Computed values

r²SCAN+rVV10 predicts that RbErSnTe3 (P21/m) has a mh* along b of 0.70 m_e, a hole effective mass along a direction 2° from [101] of 0.88 m_e and a hole effective mass along a direction 15° from [10−1] of 8.6 m_e.
r²SCAN+U predicts that Ba1 Cr2 Ni1 O8 (R-3) has a hole eff. mass (ab plane) of 2.7 m_e.
r²SCAN+rVV10 gives Ag1 As1 K1 Rb1 (P2₁/m) a hole effective mass along a direction 5° from [101] of 3.1 m_e, a mh* along b of 3.5 m_e and a hole effective mass along a direction 8° from [10−1] of 8.4 m_e.
r²SCAN+rVV10 predicts that Cl5 Cs1 K2 Sr1 (Immm) has a mh* along b of 0.92 m_e and a hole effective mass along the c axis of 42 m_e.
r2SCAN predicts that Mn1 N3 Zn2 (Cmc2₁) has a hole effective mass along the c axis of 1.4 m_e, a mh* along b of 2.2 m_e and a hole effective mass along a of 4.8 m_e.
r2SCAN predicts that Cu1 H1 Li1 O5 S1 (P2₁/m) has a mh* along b of 2.4 m_e, a hole effective mass along a direction 11° from [101] of 16 m_e and a hole effective mass along a direction 17° from [10−1] of 29 m_e.
r²SCAN+rVV10 predicts that Tl4AtCl3 (Cmmm) has a hole effective mass along the c axis of 0.28 m_e, a hole effective mass along a of 0.30 m_e and a mh* along b of 1.0 m_e.
r2SCAN gives La2 Li2 O2 Se1 Te1 (P4mm) a hole eff. mass (ab plane) of 0.50 m_e and a hole effective mass along the c axis of 4.2 m_e.
r²SCAN+U gives Cl1 Mn1 O4 Tc1 (C2/m) a hole effective mass along a direction 5° from [101] of 4.9 m_e, a hole effective mass along a direction 3° from [10−1] of 9.2 m_e and a mh* along b of 24 m_e.
r²SCAN+U gives MgSnVCl6 (P-31c) a hole eff. mass (ab plane) of 11 m_e and a hole effective mass along the c axis of 42 m_e.
r2SCAN gives Ba2 F5 O2 V1 (P-1) a hole effective mass along a direction 9° from [11−1] of 14 m_e.
r²SCAN+rVV10 gives C28H22Ag2Cl2O8 (P-1) a hole effective mass at 19° from the a axis of 3.2 m_e, a hole effective mass along a direction 13° from [110] of 8.2 m_e and an effective hole mass along a direction tilted 6° from the normal to the a–b plane of 33 m_e.